At the r2SCAN+rVV10 level, C6O3N6 (P21) shows an atomic volume of 12.5 Å³ per atom.